crystal; symmetry; functional; phonon frequency ω of the mode with the highest Raman intensity [cm-1]; Raman peak area percent (strongest line); Raman efficiency dS/dΩ of the most intense line [×10⁻⁹ per cm per sr]; Raman efficiency summed over all modes [×10⁻⁹ per cm per sr]; average electronic dielectric constant
Ag2S2Se2SnSr; C2, #5; r²SCAN+rVV10 and r²SCAN; 217; 40; 6800; 17000; 6.98